First-principles data

## Ca₃Ge₂ (0001) (R3̄)
r²SCAN results
valence band maximum below the vacuum level: 2.67 eV

## AlCrF₆ (101̄4) (R3̄), outermost layer 2 F, subsurface AlCrF₂, from the bulk band edges
HSE06 results
valence band maximum below the vacuum level: 11.00 eV

## Al₂GeSe (101) (I4̄2d), outermost layer a half-occupied layer of Al, subsurface Se, from the bulk band edges
HSE06 results
valence band maximum below the vacuum level: 5.24 eV

## ordered ZnSnAs₀.₅P₁.₅ (110) (C2), outermost layer a half-occupied layer of Zn, subsurface As, from the bulk band edges
HSE06 results
valence band maximum below the vacuum level: 5.06 eV

## α-PbO2-type titania (111)
r²SCAN results
valence band maximum below the vacuum level: 7.54 eV
expt.: TiO2 (phase not stated): surface ionisation energy = 7.3 eV

## Sr₅N₂Se₂ (100) (C2/m), film 11.5 angstroms in thickness
HSEsol results
valence band maximum below the vacuum level: 3.82 eV

## MgZn4S5 (P3m1), (11-20) surface, ending in MgZn4S5 over MgZn4S5, from the bulk band edges
r²SCAN results
valence band maximum below the vacuum level: 6.24 eV

## alpha-SrCN2 (Pnma), (011) surface, ending in N over SrC, from the bulk band edges
r²SCAN results
valence band maximum below the vacuum level: 4.82 eV

## RbVBr₃, (10-10) film, approximately 13 Å thick
HSE06 results
valence band maximum below the vacuum level: 4.45 eV

## pyrochlore Nd₂Pt₂O₇ (100), outermost layer a half-occupied layer of Nd₂Pt₂, subsurface O, from the bulk band edges
r²SCAN results
remark: 4f levels left out
valence band maximum below the vacuum level: 3.64 eV

## CsMnBiCl₆ (112̄0) (P312), film 13.7 angstroms in thickness
HISS results
valence band maximum below the vacuum level: 7.94 eV

## NiV₂O₆·4H₂O (001) (C2/c), outermost layer H, subsurface O (out of VO₂H₂), O, VOH₂ (out of VO₂H₂) and 2 O, from the bulk band edges
HSE06 results
valence band maximum below the vacuum level: 8.30 eV

## Be₂ZnSe₃ (010) (Cc), film 11.3 angstroms in thickness
r²SCAN results
valence band maximum below the vacuum level: 6.08 eV

## GaAl₂As₃ (100) (Pmn2₁), film 10.0 angstroms in thickness
optB86b-vdW results
valence band maximum below the vacuum level: 5.33 eV

## In₂GeSe (101) (I4̄2d), outermost layer a half-occupied layer of In, subsurface Ge, from the bulk band edges
HSE06 results
valence band maximum below the vacuum level: 4.84 eV

## PrSiP₃ (010) (Pna2₁), outermost layer P, subsurface Si₂P, from the bulk band edges
r²SCAN results
remark: 4f levels left out
valence band maximum below the vacuum level: 5.57 eV

## Cu2ZnO4 (Fd-3m), (311) surface, ending in 3 O over O, from the bulk band edges
HSE06 results
valence band maximum below the vacuum level: 7.47 eV

## ZnAlAsS (R3m), (11-20) surface
r²SCAN results
valence band maximum below the vacuum level: 5.74 eV

## Al₂AsBi (110) (I4̄2d), film 10.6 angstroms in thickness
PBEsol results
valence band maximum below the vacuum level: 4.81 eV

## LaVO4 (I41/a), (001) surface, 8.9 Å film
HISS results
valence band maximum below the vacuum level: 8.48 eV

## ordered Sr₀.₂₅Ca₀.₇₅F₂ (110) (Pm3̄m), outermost layer SrCaF₄, subsurface Ca₂F₄, from the bulk band edges
HSE06 results
valence band maximum below the vacuum level: 8.41 eV

## K₂MgGeSe₄ (100) (I4̄2m), film 11.9 angstroms in thickness
PBEsol results
valence band maximum below the vacuum level: 5.79 eV